Crystal  Symmetry  Case  Theory  Remark  Result
Ti2Si  #140  -  DFT (r2SCAN)  -  volumetric expansion from zero-point vibrations relative to the static lattice 0.51 % of volume; mean atomic volume Vat (T = 300 K) 15.56 Å³/atom; density ρ at room temperature 4.40 g/cc; static bulk modulus 148 GPa; bulk modulus of elasticity at 0 K 146 GPa; bulk modulus of elasticity at room temperature 144 GPa
C4H3Br3N2  #2  -  r²SCAN+rVV10  -  avg. Bader charge (C) 0.56 e; avg. Bader charge (H) 0.08 e; avg. Bader charge (N) -1.25 e; avg. Bader charge (Br) 0.01 e
MnCuSe4  #14  -  DFT (r2SCAN)  -  cell volume per atom 20 Å³/atom
NpCe2Tl2S6  #12  -  r²SCAN+rVV10  -  absolute local spin moment on Ce including SOC 0.93 μB; absolute local spin moment on Np including SOC 2.84 μB; total spin moment (SOC included) 4.85 μB per formula unit
AgAlTe2  I-42d  -  r²SCAN+rVV10  -  net magnetization 0.0 μ_B/atom
GaZnLa4N  #63  -  DFT (r2SCAN)  -  imaginary part of the interband dielectric function at 0.5 eV 15; imaginary part of the interband dielectric function at 0.75 eV 34; imaginary part of the interband dielectric function at 1 eV 34; imaginary part of the interband dielectric function at 1.25 eV 35; imaginary part of the interband dielectric function at 1.5 eV 29; imaginary part of the interband dielectric function at 2 eV 18
SrPt(BO3)2  R-3  -  DFT (r2SCAN)  -  energy above the hull (EAH) 17 meV per atom; cohesive energy (E_coh) 5.91 eV atom⁻¹; density ρ 5.77 g/cc; DFT+SOC formation energy -2.228 eV atom⁻¹
CuPd4Sb  #65  -  DFT (r2SCAN)  -  Vzz(Cu) -2.18 ×10²¹ V/m²; ηQ(Cu) 0.19; modulus of the copper nuclear quadrupole coupling e²Qq/h 11.6 MHz; highest Cu NQR frequency 5.83 MHz; Vzz(Sb) -1.06 ×10²¹ V/m²; ηQ(Sb) 0.91
AlTaB  #63  -  DFT (r2SCAN)  -  N(EF) with SOC 0.33 per eV per atom; cohesive energy Ec including the spin-orbit interaction 6.32 eV atom⁻¹
MnCrSb2  #164  -  DFT (r2SCAN)  -  ΔHf -0.2 eV atom⁻¹
Ni5Co5Fe2  #12  -  DFT-PBEsol  -  lowest zone-center optical phonon frequency (negative if imaginary) 158.8 cm⁻¹
RuSi4P4  P1  N on P's site, site 1a at 0.77 0.64 0.56  r²SCAN with HSE06 band edges  further charges may be stable  emission FWHM at room temperature for hole capture in charge state -2 0.48 eV